spinel Sn2SiN4; r2SCAN+rVV10; ρ 6.75 g/cm³; atomization energy per atom 4.65 eV atom⁻¹
infinite-layer NiNdO2; r2SCAN meta-GGA; ρ 7.76 g/cm³; E_compound − E_competing phases 167 meV per atom; electronic DOS g(EF) 0.16 per eV per atom